DFT results

r²SCAN gives PdZnIn [Cmcm] a total spin moment per formula unit of 0.00 μB.